Computed values

Compound  Symmetry  Theory  Result
Al3PAs2  I-4m2  GFN1-xTB (tight binding)  unit cell volume 258.3 Å³; number of atoms in the cell 12
Pb2TiHfO6  Pmm2  SevenNet-0 (machine-learned potential)  unit cell volume 139.7 Å³; number of formula units Z 1; volume per atom 13.97 Å³